Computed values

Ti2Pd3Zn (P4mm)
functional: r2SCAN
cell volume (6 atoms): 90.42 Å³